YPt2In (space group P63/mmc)
functional: r²SCAN
volume of the conventional unit cell (Z = 2): 161.6 Å³

SnS₂ (space group Fd-3m, #227)
functional: LDA
volume of the conventional unit cell (48 atoms): 1071 Å³
volume per atom: 22.31 Å³

chernovite (YAsO₄)
functional: r²SCAN+rVV10
volume of the conventional unit cell (Z = 4): 312.0 Å³
volume per atom: 13.00 Å³

Cu₄LaCa (space group Imm2, #44)
functional: HSE06
volume of the conventional unit cell (Z = 2): 240.3 Å³
volume per atom: 20.02 Å³

GaIn₃P₂As₂ (space group Amm2, #38)
functional: r²SCAN
volume of the conventional unit cell: 410.2 Å³
number of formula units Z: 2
volume per atom: 25.64 Å³

Zn₄Si (space group Im-3m, #229)
functional: PET-MAD-S 1.6 (machine-learned potential)
volume of the conventional unit cell (10 atoms): 176.8 Å³

MnGe₂ (space group I4/mmm, #139)
functional: MS-B86bl
volume of the conventional unit cell (Z = 2): 81.33 Å³

GaCo₃Fe₂ (space group P-3m1, #164)
functional: PBEsol
volume of the conventional unit cell: 133.7 Å³
number of atoms in the cell: 12

Cu₃Pt₂ (space group P-3m1, #164)
functional: r²SCAN
volume of the conventional unit cell: 74.95 Å³
number of formula units Z: 1
volume per atom: 14.99 Å³

Cs2AgHgCl5 (space group Cmc21)
functional: r²SCAN+rVV10
volume of the conventional unit cell (36 atoms): 1133 Å³
volume per atom: 31.47 Å³

SnCoZn₂ (space group P6₃/mmc, #194)
functional: PBEsol
volume of the conventional unit cell (Z = 2): 122.7 Å³

CoPtSi (space group F-43m, #216)
functional: PBE
volume of the conventional unit cell (Z = 4): 168.3 Å³

Zn₇Sc₆ (space group R-3m, #166)
functional: MACE-MPA-0 (machine-learned potential)
volume of the conventional unit cell (hexagonal axes): 712.5 Å³
number of atoms in the cell: 39
volume per atom: 18.27 Å³

RhCsKRbH₆ (space group P3m1, #156)
functional: rev-vdW-DF2
volume of the conventional unit cell (Z = 1): 225.6 Å³

BiTl₂YSe₂S₂ (space group P2/m, #10)
functional: SevenNet-0 (machine-learned potential)
volume of the conventional unit cell (8 atoms): 229.8 Å³
volume per atom: 28.72 Å³

OsRe₂V₅ThLu₇B₃₂ (space group Pm, #6)
functional: r²SCAN
volume of the conventional unit cell: 477.6 Å³
number of formula units Z: 1